DFT results

* VCrRu in P3m1: DFT (r2SCAN) cell volume per atom 13.2 Å3/atom
* Ruddlesden–Popper Nd2O5S2Ti2: DFT (r2SCAN) isochoric specific heat capacity (298 K) 0.426 J/(g K)
* Ag (100) (Fm-3m)/BaZnF4 (010) (Cmc2_1), coincidence cell 2: r2SCAN+rVV10 minimum atom–atom distance between film and substrate 2.53 Å, interface dipole (ID) 0.722 eV
* SrAuO2 in C2/m, at 600 K: DFT (r2SCAN) 50% quantile of the κ_L-weighted phonon frequency distribution 51 1/cm, 90% quantile of the κ_L-weighted phonon frequency distribution 182 1/cm
* TiS (titanium monosulfide) in P-6m2, +1.5% [1-100]/[0001] shear strain: DFT (r2SCAN) calculated energy gap 0.00 eV
* lanthanum-aluminum-oxygen glass (20 at.% La, 20 at.% Al and 60 at.% O), silicon dopant on an oxygen site (Si_O): hybrid DFT (HSE06) (remark: this method failed its lab check; a learned potential made the glass) σ of ε(+2/-2) − E_VBM over sites 0.18 eV
* Fe3Ga4 in C2/m, T/K = 300: DFT (r2SCAN) (remark: metallic, and in good metals electrons carry most of the heat; the lattice part leaves out scattering by electrons, so may be too high) phonon thermal conductivity along the a axis 2.2 W/(m·K), lattice contribution to the b-axis thermal conductivity 1.9 W/(m·K), lattice thermal conductivity along [001] 2.4 W/(m·K)
* P3Tc2 in C2/m: HSE06+SOC conductivity-to-relaxation-time ratio (undoped, most conductive direction, 300 K) 290 ×10¹⁸ per Ω m s, conductivity-to-relaxation-time ratio (undoped, most conductive direction, 600 K) 290 ×10¹⁸ per Ω m s, conductivity-to-relaxation-time ratio (undoped, most conductive direction, 900 K) 290 ×10¹⁸ per Ω m s, second-highest principal conductivity over scattering time at 300 K without doping 140 ×10¹⁸ per Ω m s, second-highest principal conductivity over scattering time at 600 K without doping 140 ×10¹⁸ per Ω m s, second-highest principal conductivity over scattering time at 900 K without doping 140 ×10¹⁸ per Ω m s
* Ag4AlF7 in C2/m: DFT (r2SCAN) energy separation between the two highest valence bands 0.00 eV
* PbFCl-type lanthanum fluoride selenide: SevenNet-l3i5 (machine-learned potential) elastic modulus C44 32.02 GPa, ν_VRH 0.328, speed of sound (longitudinal, polycrystalline) 4.561 km s⁻¹, speed of sound (shear waves, polycrystal) 2.308 km s⁻¹, θ_D^el 279.9 K
* B6GaO18Sr6Y in R-3, holes: HSE06+SOC (remark: The holes are so heavy that they may hop rather than move in bands, which the calculation assumes) Seebeck coefficient at 900 K and a carrier concentration of 1e+18 cm⁻³ 874 uV/K, Seebeck coefficient at 900 K and a carrier concentration of 1e+19 cm⁻³ 675 uV/K, Seebeck coefficient at 900 K and a carrier concentration of 1e+20 cm⁻³ 477 uV/K, Seebeck coefficient at 900 K and a carrier concentration of 1e+21 cm⁻³ 277 uV/K
* wurtzite aluminum nitride, calcium–germanium defect pair (Ca_Al–Ge_Al): DFT (r2SCAN) (2+/+) double donor level above the valence band -0.32 eV, (+/0) donor level above the valence band 0.20 eV, (0/2-) transition level above the valence band 4.52 eV
* Ca2HSb in P4/nmm: DFT (PBEsol) enthalpy of formation -0.93 eV/atom
* Au6Mg8Sc in R-3: DFT (r2SCAN) enthalpy of formation -0.56 eV/atom
* CoNbRuZn(100) surface in F-43m, top layer half a plane of NbZn, then CoRu: DFT (r2SCAN) azimuthally averaged tensile surface stress 3.8 N/m
* HgK2SnTe4 in I-42m, 119Sn Mössbauer spectrum: r2SCAN+rVV10 chemical isomer shift of tin relative to SnO2 or CaSnO3 1.86 mm/s, ΔE_Q(Sn) 0.08 mm/s, electric field gradient (EFG) V_zz at tin nuclei -0.95 ×10²¹ V/m², EFG asymmetry parameter η at the Sn site 0.00